LiBa2MoO6 (Fm-3m) by r2SCAN+U → magnetic moment 1.0 μB per formula unit
monoclinic Ag3CrH6 (C2/m) by DFT-LDA (remark: another spin order may be lower) → net magnetic moment 2.99 μB per formula unit
La2Ni2Te (P-6m2) by r2SCAN+rVV10 → net magnetic moment 0.00 μB per formula unit
K3Ce3PaS8 (R-3m) by r2SCAN+rVV10 → net magnetic moment 4.00 μB/formula unit
trigonal VSe2 (P-3m1) by PBE+D3(BJ) (remark: not the ground state) → total spin moment 0.46 μB per formula unit
tetragonal SrRu2Sn2 (I4/mmm) by r2SCAN meta-GGA → total magnetic moment 0.00 μB/formula unit
orthorhombic CaFe2OS2 (Pmmn) by DFT-LDA (remark: other calculations of this phase find no net moment) → magnetic moment per formula unit 5.75 μB
monoclinic HCrO2 (Pm) by RPBE → total magnetic moment per formula unit 0.00 μB
cubic KRbCoF6 (F-43m) by TM (remark: another spin order may be lower) → magnetic moment per formula unit 1.00 μB
Zr2Al (P6/mmm) by DFT (PBE) → magnetic moment per formula unit 0.00 μB
triclinic BaVO3 (P1) by r2SCAN+U → magnetic moment per formula unit 0.00 μB
Li4NiN2 (Immm) by DFT (PBEsol) (remark: not the ground state) → total spin moment 1.82 μB/formula unit